DFT results

At the r2SCAN level, Y₃CuAu₃ [Imm2, orthorhombic] shows a bulk modulus B of 89 GPa. At the r2SCAN+U level, Ba3YMo2O9 [C2/m] shows a magnetic moment per atom of 0.00 μ_B/atom. At the HSE06 + SOC level, mobile holes (h⁺) in CBTS [P3₁21, trigonal] shows a Seebeck coefficient at 600 K and a carrier concentration of 1e+18 cm⁻³ of 618 μV/K, a Seebeck coefficient at 600 K and a carrier concentration of 1e+19 cm⁻³ of 421 μV/K, a Seebeck coefficient at 600 K and a carrier concentration of 1e+20 cm⁻³ of 230 μV/K and a Seebeck coefficient at 600 K and a carrier concentration of 1e+21 cm⁻³ of 89 μV/K. According to r2SCAN+rVV10, gallium(III) sulfide [Cm, monoclinic] has an upper limit of the phonon spectrum of 438 cm^-1, a highest longitudinal-optic mode frequency at the Brillouin zone centre of 438 cm^-1, a mean phonon frequency of 231 cm^-1, a Debye temperature θ_D from the average phonon frequency of 443 K, a widest phononic band gap of 64 cm^-1 and a vibrational energy at 0 K of 43.0 meV atom⁻¹. Measurements on Ga2S3 (γ, F-43m) find a zone-centre LO phonon of 10.8 THz (298 K, infrared reflectivity). According to r2SCAN, TiTa₄W₅ [P4/mmm, tetragonal] has a C11 of 348 GPa, a C12 of 193 GPa, a C13 of 192 GPa, a C33 of 335 GPa, a C44 of 58.2 GPa and a C66 of 62.0 GPa. At the HSE06 level, CaPdGe [Imm2, orthorhombic] shows a calculated band gap of 0.00 eV. According to r2SCAN, La2Au4Al3Sn [P-4m2] has a DOS(E_F) of 0.49 per eV per atom. According to r2SCAN+U, Cu2As2O7 [C2/m] has an EFG tensor eigenvalue V_zz for Cu of 23.2 ×10²¹ V/m², a copper electric field gradient (EFG) asymmetry parameter of 0.15, a Cu quadrupolar coupling constant C_Q (absolute value) of 124 MHz, a highest ν_NQR(Cu) of 62.1 MHz, an EFG tensor eigenvalue V_zz for As of 14.9 ×10²¹ V/m² and an arsenic electric field gradient (EFG) asymmetry parameter of 0.07. At the TM level, Nb₄Mn₃Fe [Pmmm, orthorhombic] shows a DOS near E_F (about ±0.2 eV) of 0.587 states/eV per atom, a DOS spin polarization near E_F of 45.31 % and a maximum local spin moment of 1.073 μB. At the r2SCAN level, SrCuOSe [P6₃mc, hexagonal] shows an electron occupation of the 3d subshell per copper atom of 9.5, a normalized first moment of the occupied Cu 3d projected density of states about E_F of -2.41 eV, an electron occupation of the 2p subshell per oxygen atom of 5.3, a normalized first moment of the occupied O 2p projected density of states about E_F of -2.20 eV, an electron occupation of the 4p subshell per selenium atom of 5.0 and a normalized first moment of the occupied Se 4p projected density of states about E_F of -2.77 eV. According to r2SCAN, Ti2CrIn [P4/mmm] has a plasma frequency ω_p of 2.93 eV, an RMS Fermi velocity of 4.06 ×10⁵ m/s, a resistivity–mean free path product (ρλ) of 23.7 ×10⁻¹⁶ Ω m², a min. plasma freq. of 1.40 eV, an ω_p,max of 3.45 eV and a resistivity scaling figure of merit ρλ for the best axis of 17.1 ×10⁻¹⁶ Ω m². At the HSE06 level, Sc₂InGaN₄ [Cmmm, orthorhombic] (+1.2% biaxial strain parallel to (100)) shows a calculated band gap of 1.32 eV. At the r2SCAN level, Sn2Nb2O7 [C2/m] shows an electron effective mass m* of 1.40 mₑ. At the r2SCAN level, Y3Ge5 on InGaP2(110) shows an interfacial energy of -0.19 J/m^2. At the r2SCAN+U level, Sr₂CrNbO₆ [Fm3̄m, cubic] shows a valence-band separation E_v1 − E_v2 within the VBM spin channel of 0.31 eV. At the r2SCAN+rVV10 level, tetragonal ZrS(001) grown on tetragonal NbAs(001) shows a minimum atom–atom distance between film and substrate of 2.55 Å. According to r2SCAN+rVV10, Fr₂SnTeSe₂ [C2/m, monoclinic] has a distance between the nearest tin and selenium atoms of 2.47 Å, a distance between the nearest tin and tellurium atoms of 2.69 Å and a distance between the nearest francium and selenium atoms of 3.56 Å. At the HSE06 + SOC level, mobile holes (h⁺) in AgCuAl₂S₄ [I4̄2m, tetragonal] shows a Seebeck coefficient at 600 K and a carrier concentration of 1e+18 cm⁻³ of 702 μV/K, a Seebeck coefficient at 600 K and a carrier concentration of 1e+19 cm⁻³ of 504 μV/K, a Seebeck coefficient at 600 K and a carrier concentration of 1e+20 cm⁻³ of 310 μV/K and a Seebeck coefficient at 600 K and a carrier concentration of 1e+21 cm⁻³ of 151 μV/K. According to r2SCAN, PbCuScSeS₂ [Cmcm, orthorhombic] has a formation enthalpy of -1.16 eV/atom. At the r2SCAN+rVV10 shifted to the HSE06 gap level, C₁₆H₁₃Cl₂P [P1̄, triclinic] shows a long-wavelength refractive index of 1.94, an electronic contribution to the dielectric constant of 3.76, a 589 nm refractive index of 2.08, a long-wavelength refractive-index anisotropy of 0.631, a double refraction for 589 nm light of 0.877 and an absorption threshold for vertical transitions at α = 1 μm⁻¹ of 3.01 eV. According to r2SCAN, the interface between Hf₅Si₃ and Si(110), with P segregation has an interfacial energy of 0.73 J/m^2. At the r2SCAN level, YRhSi₂ [Cmcm, orthorhombic] shows an Y 4d contribution to N(E_F) in states per eV per Y atom of 0.59, a Rh 4d contribution to N(E_F) in states per eV per Rh atom of 0.33 and a Si 3p contribution to N(E_F) in states per eV per Si atom of 0.27. At the PBEsol level, TiVInC [P6₃mc, hexagonal] shows a softest optical mode frequency at q = 0 (negative if unstable) of 67.59 cm^-1. At the r2SCAN + SOC level, CB electrons in LaTiGe₃ [P6₃/mmc, hexagonal] (remark: The undoped crystal's own electrons and holes change the coefficient by 10 μV/K or more up to 10²¹ per cm³ at 300 K, up to 10²¹ at 600 K and up to 10²¹ at 900 K, and the second set's often at heavier doping and lower temperature too. Those values hang on the overlap, and on giving electrons and holes the same relaxation time. HSE06 gives these bands no gap) shows a Seebeck coefficient at 900 K and a carrier concentration of 1e+18 cm⁻³ of -14 μV/K, a Seebeck coefficient at 900 K and a carrier concentration of 1e+19 cm⁻³ of -14 μV/K, a Seebeck coefficient at 900 K and a carrier concentration of 1e+20 cm⁻³ of -14 μV/K and a Seebeck coefficient at 900 K and a carrier concentration of 1e+21 cm⁻³ of -18 μV/K.